Computed values

Compound & Symmetry & Method & Result \\
\hline
orthorhombic B$_2$BaIn$_2$O$_7$ & Cmcm, orthorhombic & hybrid DFT (HSE06) & conventional cell volume (Z = 4) 684.5 Å³ \\
Ag6Cu & R-3 & GFN1-xTB (tight binding) & conventional cell volume (hexagonal axes, 21 atoms) 383.8 Å³ \\
orthorhombic Co$_{10}$MoTa$_4$W & Fmmm, orthorhombic & PET-OMat-S (machine-learned potential) & conventional cell volume 823.2 Å³; number of formula units Z 4 \\
tetragonal KSb$_4$Te$_2$Th$_2$ & I4/mmm, tetragonal & r2SCAN+rVV10 & conventional cell volume 580.3 Å³; number of atoms in the cell 18; volume per atom 32.24 Å³ \\
tetragonal AuI$_6$InK$_2$ & P4/mmm, tetragonal & PET-OMat-S (machine-learned potential) & conventional cell volume (Z = 1) 420.6 Å³ \\
InGaPSb & Pmm2 & DFT (PBEsol) & conventional cell volume 214.3 Å³; number of formula units Z 2 \\
monoclinic Pb$_2$S$_3$SeZn$_2$ & Pm, monoclinic & DFT (PBEsol) & conventional cell volume 192.6 Å³; number of formula units Z 1 \\
As1 Br6 Cs3 & P2$_{1}$/c, no. 14 & r2SCAN+rVV10 & conventional cell volume (20 atoms) 801.6 Å³; volume per atom 40.08 Å³ \\
EuNiGe & P21/c & DFT (r2SCAN) & conventional cell volume 243.1 Å³; number of atoms in the cell 12 \\
orthorhombic Ga$_3$N$_5$Y$_2$ & Immm, orthorhombic & DFT (PBE) & conventional cell volume 242.7 Å³; number of atoms in the cell 20 \\
AuCu4Mg4 & I4/mmm & hybrid DFT (HSE06) & conventional cell volume 285.4 Å³; number of atoms in the cell 18; volume per atom 15.85 Å³ \\
orthorhombic CsGeSb & Cmc2$_1$, orthorhombic & DFT (PBEsol) & conventional cell volume 421.5 Å³; number of atoms in the cell 12; volume per atom 35.12 Å³ \\
hexagonal Br$_2$CsI & P6$_3$/mmc, hexagonal & DFT (r2SCAN) & conventional cell volume 494.3 Å³; number of formula units Z 2 \\
orthorhombic Cu$_4$Na$_3$S$_4$ & Pbam, orthorhombic & DFT (r2SCAN) & conventional cell volume (Z = 2) 386.5 Å³ \\
orthorhombic Co$_5$Ta$_3$Ti$_3$W & Imm2, orthorhombic & MACE-MPA-0 (machine-learned potential) & conventional cell volume 343.9 Å³; number of atoms in the cell 24 \\
CoPt2Pd & P4/mmm & EAM (force field) & conventional cell volume (4 atoms) 55.23 Å³ \\